Computed values

Crystal; Space group; Theory; Calculated band gap [eV]
BaTeS2; Imm2; HSE06; 1.69